Calculated properties

hcp La, (10-10) plane strained biaxially by -1.5% by DFT (r2SCAN) → unit-cell parameter c 5.918 Å, density 6.203 g cm⁻³, nearest-neighbor distance averaged over all atoms 3.685 Å, shortest La–neighbor distance in the first coordination shell 3.685 Å, maximum first-shell bond length around lanthanum 3.835 Å, lattice strain perpendicular to the (10-10) planes 1.085 % [measured: unstrained La (hexagonal close packed, P63/mmc): density = 6.145 g/cm³ (298 K)]